{"formula": "MoWS2Se2", "sg": "Pm", "xc": "PET-OMAD-S+D3(BJ) (machine-learned potential)", "cell volume [Å³]": 211.3, "number of formula units Z": 2}
{"formula": "titanium orthosilicate", "sg": "Cmmm", "xc": "vdW-DF3-opt1", "cell volume [Å³]": 110.0, "number of atoms in the cell": 12}
{"formula": "In4Al3P3As4", "sg": "R3m", "xc": "DFT (PBEsol)", "cell volume (hexagonal axes, 42 atoms) [Å³]": 1037}
{"formula": "Rb2SiSe3", "sg": "P-1", "xc": "MACE-MPA-0 (machine-learned potential)", "remark": "doubtful", "cell volume [Å³]": 416.1, "number of atoms in the cell": 12}
{"formula": "SiGe7", "sg": "P-43m", "xc": "PET-OMat-S (machine-learned potential)", "cell volume [Å³]": 187.4, "number of atoms in the cell": 8, "volume per atom [Å³]": 23.42}
{"formula": "KAs4O6Cl", "sg": "P6/mmm", "xc": "DFT (PBE)", "cell volume (12 atoms) [Å³]": 226.8}
{"formula": "TlNa2KBr3Cl", "sg": "Pm", "xc": "hybrid DFT (HSE06)", "cell volume (Z = 1) [Å³]": 248.1, "volume per atom [Å³]": 31.01}
{"formula": "Sc3C2", "sg": "R-3c", "xc": "DFT (PBEsol)", "cell volume (hexagonal axes, Z = 6) [Å³]": 445.7, "volume per atom [Å³]": 14.86}
{"formula": "BaBrI", "sg": "F-43m", "xc": "rVV10", "cell volume [Å³]": 523.5, "number of atoms in the cell": 12}
{"formula": "SrIrCo", "sg": "Imma", "xc": "SevenNet-0 (machine-learned potential)", "cell volume [Å³]": 219.1, "number of atoms in the cell": 12}
{"formula": "La3Te2S", "sg": "P-3m1", "xc": "DFT (PBEsol)", "cell volume (6 atoms) [Å³]": 178.2}
{"formula": "lutetium monosulfide", "sg": "F-43m", "xc": "DFT (PBE)", "cell volume [Å³]": 212.4, "number of formula units Z": 4, "volume per atom [Å³]": 26.54}
{"formula": "Ta3Hf3BC5", "sg": "Cm", "xc": "PET-OMat-S (machine-learned potential)", "cell volume (Z = 2) [Å³]": 287.7}
{"formula": "Al4Se5S", "sg": "P1", "xc": "PET-OMAD-S+D3(BJ) (machine-learned potential)", "cell volume [Å³]": 226.4, "number of formula units Z": 1}
{"formula": "Al2Ca4Si2O11", "sg": "C2", "xc": "DFT (r2SCAN)", "cell volume (Z = 2) [Å³]": 408.9, "volume per atom [Å³]": 10.76}
{"formula": "ZrHfS6", "sg": "Pm", "xc": "HSE06+D3", "cell volume [Å³]": 157.3, "number of formula units Z": 1}
{"formula": "Ga2Tl2SSe3", "sg": "R3m", "xc": "rVV10", "cell volume (hexagonal axes) [Å³]": 667.5, "number of formula units Z": 3}
{"formula": "GaAgZn2Sr", "sg": "I4mm", "xc": "DFT (PBEsol)", "cell volume [Å³]": 204.4, "number of atoms in the cell": 10, "volume per atom [Å³]": 20.44}
{"formula": "PbCs2Cl2IBr", "sg": "Fmm2", "xc": "hybrid DFT (HSE06)", "cell volume [Å³]": 1229, "number of formula units Z": 4, "volume per atom [Å³]": 43.89}
{"formula": "Al3AuLa", "sg": "I4mm", "xc": "DFT (PBEsol)", "cell volume [Å³]": 204.5, "number of atoms in the cell": 10}
{"formula": "Ti3SiO6", "sg": "P1", "xc": "r2SCAN+U", "cell volume (80 atoms) [Å³]": 864.8}
{"formula": "ZrTiPd", "sg": "P4/mmm", "xc": "DFT (r2SCAN)", "cell volume (Z = 2) [Å³]": 108.1, "volume per atom [Å³]": 18.01}
{"formula": "NaSi2BO6", "sg": "P1", "xc": "DFT (r2SCAN)", "cell volume (Z = 2) [Å³]": 247.0}
{"formula": "AlGaCoPd", "sg": "P4mm", "xc": "SevenNet-l3i5 (machine-learned potential)", "cell volume (Z = 1) [Å³]": 53.62, "volume per atom [Å³]": 13.40}